First-principles data

formula  space group  functional  result
Sc3Rh2Ga  P4/mmm  r²SCAN  bare conduction-electron plasma energy E_p 4.27 eV; lowest bare plasma energy over all polarisations 3.87 eV; energy of the lowest plasmon mode 12.97 eV; LSPR quality factor −ε′/ε″ (λ = 633 nm) 0.21; fraction of incident sunlight absorbed by an opaque specimen 44 %; fraction of daylight transmitted by a 10-nm-thick film 34 %
PdRh3Se8  C2/m  r2SCAN+rVV10  bare conduction-electron plasma energy E_p 4.01 eV; lowest bare plasma energy over all polarisations 3.47 eV; energy of the lowest plasmon mode 21.35 eV; fraction of incident sunlight absorbed by an opaque specimen 43 %; fraction of daylight transmitted by a 10-nm-thick film 24 %; hyperbolic window width 0.00 eV